We ran r²SCAN+rVV10 on Cs2Zr5N6 (P-3) and found that its unit cell volume is 1120 Å³ and its number of atoms in the cell is 39. We ran DFT (PBE) on the cadmium zinc telluride CdZnTe$_{2}$ (Pmn2$_{1}$) and found that its unit cell volume (8 atoms) is 262.0 Å³ and its volume per atom is 32.75 Å³. We ran PET-OMat-S (machine-learned potential) on the lanthanum scandium aluminum oxide La$_{2}$ScAlO$_{6}$ (P4/mmm) and found that its conventional cell volume is 123.2 Å³, its number of formula units Z is 1 and its volume per atom is 12.32 Å³. When Zr5C2N3 (P-6m2) is calculated with DFT (PBEsol), the volume of the unit cell (Z = 1) is 125.2 Å³.